Simulation summary

r2SCAN gives intermetallic Y3Ni5Al19 (space group Cmcm) a Ni–Al nearest-neighbor distance of 2.35 Å, a smallest aluminum–aluminum separation d_min of 2.59 Å and an Y–Al nearest-neighbor distance of 3.04 Å.
r2SCAN gives Ta5As4 (tantalum arsenide) (space group I4/m) a Ta–As nearest-neighbor distance of 2.63 Å.
r2SCAN gives NaLiPuO3 (sodium lithium plutonium oxide) (space group P21/m) a Li–O nearest-neighbor distance of 1.93 Å, a Pu–O nearest-neighbor distance of 2.10 Å and a Na–O nearest-neighbor distance of 2.37 Å.
r2SCAN gives GdCoGe (gadolinium cobalt germanide) (space group Pnma) a Co–Ge nearest-neighbor distance of 2.48 Å and a Gd–Co nearest-neighbor distance of 2.88 Å.
r2SCAN predicts that Hf4RhIn (space group P4/mmm) has a Hf–Rh nearest-neighbor distance of 2.82 Å, a smallest hafnium–hafnium separation d_min of 3.07 Å and a Hf–In nearest-neighbor distance of 3.12 Å.
r2SCAN+U predicts that TiV15O24 (space group P1) has a Ti–O nearest-neighbor distance of 1.88 Å and a V–O nearest-neighbor distance of 1.92 Å.
r2SCAN gives Tl2PtTe3O12 (space group R-3m) a Te–O nearest-neighbor distance of 1.89 Å, a Pt–O nearest-neighbor distance of 2.00 Å and a Tl–O nearest-neighbor distance of 2.91 Å.
r2SCAN gives intermetallic Nb2V3Cr (space group R-3m) a V–Cr nearest-neighbor distance of 2.48 Å and a Nb–V nearest-neighbor distance of 2.90 Å.